Li7BiSe2 in P63/mmc, no. 194
functional: DFT-r2SCAN
magnetic moment: 0.00 μB/formula unit

ScSe3 in Cmcm, no. 63
functional: DFT-r2SCAN
total magnetic moment: 0.00 μB/formula unit